DFT results

With r²SCAN, we obtain for monoclinic Sr$_2$ZnGa$_3$ (Cm, #8) a shear elastic modulus of 34.7 GPa, an elastic modulus (E) of 83.3 GPa, a transverse contraction ratio of 0.20, a density of 5.32 g/cm^3, a bulk modulus of 46.1 GPa and an elastic anisotropy (universal index) of 0.48.
Calculations on CoNi3 (P63/mmc) with r²SCAN yield a shear elastic modulus of 80 GPa.
Calculations on tetragonal Y$_2$CoIr$_3$P$_4$ (P-4m2, #115) with r²SCAN yield a shear elastic modulus of 64.3 GPa, an elastic modulus (E) of 173 GPa, a transverse contraction ratio of 0.34, a density of 9.85 g/cm^3, a bulk modulus of 182 GPa and an elastic anisotropy (universal index) of 0.19.
With r²SCAN, we obtain for trigonal Pr$_2$O$_2$S (P-3m1, #164) a shear elastic modulus of 57.6 GPa, an elastic modulus (E) of 147 GPa, a transverse contraction ratio of 0.28, a density of 5.97 g/cm^3, a bulk modulus of 111 GPa and an elastic anisotropy (universal index) of 0.09. Experiment gives it a density of 6.21 g/cm³ (293 K).
With r²SCAN, we obtain for monoclinic Zr$_2$Ti$_3$Nb$_2$ (C2/m, #12) a shear elastic modulus of 18.7 GPa, an elastic modulus (E) of 52.9 GPa, a transverse contraction ratio of 0.42, a density of 6.33 g/cm^3, a bulk modulus of 106 GPa and an elastic anisotropy (universal index) of 3.0.
Calculations on tetragonal Mn$_2$Au (I4/mmm, #139) with r²SCAN yield a shear elastic modulus of 55 GPa and an elastic modulus (E) of 141 GPa.
With r²SCAN, we obtain for trigonal Ti$_2$NH (P3m1, #156) a shear elastic modulus of 117 GPa and an elastic modulus (E) of 294 GPa.
With r²SCAN, we obtain for hexagonal Mg$_3$Rh$_2$PdIn$_3$ (P-62m, #189) a shear elastic modulus of 39.9 GPa, an elastic modulus (E) of 106 GPa, a transverse contraction ratio of 0.33, a density of 7.62 g/cm^3, a bulk modulus of 101 GPa and an elastic anisotropy (universal index) of 0.08.